Simulation summary

## half-Heusler FeTaSb, temperature: 300
derived from AMSET without the carriers' screening of phonons (r2SCAN's bands fitted to HSE06's, with spin-orbit coupling), and from the phonons' Boltzmann equation (r2SCAN) results
figure of merit zT at 900 K and optimal hole doping, with κ<sub>l</sub> scaled from its 300 K value: 0.61